Simulation summary

compound & symmetry & system & theory & remark & result \\
\hline
Hg$_{0.633}$Ti$_{0.367}$Se & No. 1 & statistically disordered mixed crystal & r2SCAN+rVV10 & The cell didn't keep the structure that is given, since its atoms moved up to 3.6 Å from their sites and it was strained by 6%, so its values are those of a distorted form & avg. interatomic distance for bonded Hg–Se pairs 3.39 angstrom; avg. interatomic distance for bonded Ti–Se pairs 2.49 angstrom \\
Ru0.5Sc0.5Al & Pm-3m & random alloy & r2SCAN & The cell didn't keep the structure that is given, since its atoms moved up to 1.5 Å from their sites and it was strained by 7%, so its values are those of a distorted form & avg. interatomic distance for bonded Ru–Al pairs 2.69 angstrom; avg. interatomic distance for bonded Sc–Al pairs 2.95 angstrom \\